{"compound": "RbPaV2O7 (rubidium protactinium vanadium oxide)", "space_group": "No. 123", "method": "r²SCAN", "energy above the convex hull [meV atom⁻¹]": 86, "E_coh [eV/atom]": 6.22, "ρ [g cm⁻³]": 5.99, "heat of formation with spin-orbit effects included [eV/atom]": -2.920}
{"compound": "GeSe", "space_group": "No. 87", "method": "r2SCAN+rVV10", "energy above the convex hull [meV atom⁻¹]": 120, "E_coh [eV/atom]": 3.50, "ρ [g cm⁻³]": 4.96, "measured": "GeSe (Pnma): cohesive energy = 642 kJ/mol (heats of formation); GeSe (orthorhombic, Pnma): density = 5.52 g/cm³"}
{"compound": "Mg2TeS4", "space_group": "No. 43", "method": "r²SCAN", "energy above the convex hull [meV atom⁻¹]": 92, "E_coh [eV/atom]": 3.37, "ρ [g cm⁻³]": 3.35, "heat of formation with spin-orbit effects included [eV/atom]": -0.860}
{"compound": "Rb2CuZnF6 (rubidium copper zinc fluoride)", "space_group": "No. 47", "method": "r2SCAN+U", "energy above the convex hull [meV atom⁻¹]": 26, "ρ [g cm⁻³]": 4.99}
{"compound": "KUO(PO4)", "space_group": "C2/c", "method": "r2SCAN+U", "energy above the convex hull [meV atom⁻¹]": 39, "ρ [g cm⁻³]": 5.13}
{"compound": "RbMnCl2F", "space_group": "No. 123", "method": "r2SCAN+U", "energy above the convex hull [meV atom⁻¹]": 14, "ρ [g cm⁻³]": 3.42}
{"compound": "Ag3Sn2Ge3P6", "space_group": "No. 217", "method": "r²SCAN", "energy above the convex hull [meV atom⁻¹]": 0.0, "E_coh [eV/atom]": 3.43, "ρ [g cm⁻³]": 5.47, "heat of formation with spin-orbit effects included [eV/atom]": -0.069}
{"compound": "LiTl2CuTe2", "space_group": "Ibam", "method": "r2SCAN+rVV10", "energy above the convex hull [meV atom⁻¹]": 50, "E_coh [eV/atom]": 3.02, "ρ [g cm⁻³]": 7.54, "heat of formation with spin-orbit effects included [eV/atom]": -0.396}
{"compound": "CaCrO4 (calcium chromium oxide)", "space_group": "No. 63", "method": "r²SCAN", "energy above the convex hull [meV atom⁻¹]": 22, "E_coh [eV/atom]": 5.33, "ρ [g cm⁻³]": 3.17, "measured": "CaCrO4 (I41/amd): density = 3.12 g/cm³"}
{"compound": "Ni2HTeO6", "space_group": "No. 1", "method": "r2SCAN+U", "energy above the convex hull [meV atom⁻¹]": 80, "ρ [g cm⁻³]": 5.48, "heat of formation with spin-orbit effects included [eV/atom]": -1.075}
{"compound": "RbH3P2O6", "space_group": "No. 2", "method": "r²SCAN", "energy above the convex hull [meV atom⁻¹]": 42, "E_coh [eV/atom]": 4.43, "ρ [g cm⁻³]": 2.57}
{"compound": "Na2HfS3 (sodium hafnium sulfide)", "space_group": "No. 12", "method": "r²SCAN", "energy above the convex hull [meV atom⁻¹]": 0.0, "E_coh [eV/atom]": 4.62, "ρ [g cm⁻³]": 4.28, "heat of formation with spin-orbit effects included [eV/atom]": -1.719}
{"compound": "YAsTe", "space_group": "No. 62", "method": "r2SCAN+rVV10", "energy above the convex hull [meV atom⁻¹]": 0.0, "E_coh [eV/atom]": 4.69, "ρ [g cm⁻³]": 6.42, "heat of formation with spin-orbit effects included [eV/atom]": -1.386}
{"compound": "Rb2CdI2Cl2", "space_group": "I4/mmm", "method": "r2SCAN+rVV10", "energy above the convex hull [meV atom⁻¹]": 0.0, "E_coh [eV/atom]": 2.87, "ρ [g cm⁻³]": 4.09, "heat of formation with spin-orbit effects included [eV/atom]": -1.644}
{"compound": "ZrO2 (zirconium oxide)", "space_group": "No. 12", "method": "r²SCAN", "energy above the convex hull [meV atom⁻¹]": 91, "E_coh [eV/atom]": 7.44, "ρ [g cm⁻³]": 4.59, "measured": "ZrO2 (monoclinic, P21/c): cohesive energy = 7.63 eV per atom (atomization enthalpy at 298 K, thermochemical cycle); ZrO2 (α, P21/c): density = 5.68 g/cm³"}
{"compound": "RbTi2Br6 (rubidium titanium bromide)", "space_group": "No. 12", "method": "r2SCAN+U+rVV10", "energy above the convex hull [meV atom⁻¹]": 37, "ρ [g cm⁻³]": 3.62}